{"formula": "SnZn2SeTe2", "sg": "P3m1", "xc": "LC-ωPBE", "theoretical smallest direct gap [eV]": 5.851}
{"formula": "C4Cl3CoO4Si", "sg": "R3", "case": "ε_[11-20] = -0.75%, uniaxial", "xc": "rVV10", "theoretical smallest direct gap [eV]": 3.417}
{"formula": "ZnPbP2", "sg": "P-4m2", "case": "lattice fixed to that of ZnSnP2", "xc": "LAK", "remark": "doubtful: the gap is so narrow that the bands may be crossed or inverted", "theoretical smallest direct gap [eV]": 0.216}
{"formula": "zinc telluride", "sg": "F-43m", "case": "+2.4% strain along [110], no Poisson relaxation", "xc": "RS-DDH", "theoretical smallest direct gap [eV]": 1.842, "expt.": "unstrained ZnTe (F-43m): band gap 2.26 eV (bulk)"}